Simulation summary

Calculations on K3Cu3P2 (R-3m, rhombohedral) with DFT (r2SCAN) yield a heat capacity at constant volume (50 K) of 80.0 J/(mol K), a heat capacity at constant volume (100 K) of 136.0 J/(mol K), a heat capacity at constant volume (200 K) of 176.0 J/(mol K), a heat capacity at constant volume (298 K) of 188.0 J/(mol K), a heat capacity at constant volume (600 K) of 196.8 J/(mol K) and a heat capacity at constant volume (1000 K) of 198.4 J/(mol K).
With DFT (r2SCAN), we obtain for Mo4FeB3 (I4/mcm) an energy above hull (E_hull) of 24 meV/atom, a cohesion energy of 6.11 eV per atom, a N(EF) of 0.47 per eV per atom, a Sommerfeld constant without mass enhancement of 8.80 mJ/(mol K²) and a D_calc of 8.80 g/cc.
With DFT (r2SCAN), we obtain for Sc2Cu3Si (P6_3/mmc, hexagonal) an energy above hull (E_hull) of 8 meV/atom, a cohesion energy of 4.53 eV per atom, a N(EF) of 0.51 per eV per atom, a Sommerfeld constant without mass enhancement of 7.26 mJ/(mol K²) and a D_calc of 5.81 g/cc.
In the lab, MoB (phase not stated) shows a Sommerfeld coefficient of 2.32 mJ/(mol K²). Calculations on MoB (Pnma) (spin-orbit: if heavy) with r2SCAN with the coupling to phonons yield a linear specific heat coefficient γel (r2SCAN, incl. any SOC correction) of 4.76 mJ/(mol K²).